r2SCAN gives TmTl9 [Cmmm, #65] a volume of the unit cell of 571.4 Å³ and a number of formula units Z of 2.

MACE-MPA-0 (machine-learned potential) gives Sb3GaP4 [P3m1, #156] a volume of the unit cell of 238.7 Å³ and a number of formula units Z of 1.